ZnMgScLa (P4mm) by DFT (r2SCAN) -> lanthanum site moment 0.17 μ_B, scandium site moment -0.03 μ_B
L12 FePd3 (Pm-3m) by DFT (r2SCAN) -> iron site moment 3.57 μ_B, palladium site moment 0.35 μ_B [experiment: ordered moment 2.73 μB (Cu3Au type, for Fe, 300 K, neutron diffraction and magnetization), ordered moment 0.5 μB (Cu3Au type, for Pd)]
aubertite (CuAl(SO$_{4}$)$_{2}$Cl·14H$_{2}$O) by r2SCAN+rVV10 -> copper site moment 0.76 μ_B
CoYbGeH (P4/nmm) by DFT (r2SCAN) -> ytterbium site moment 0.31 μ_B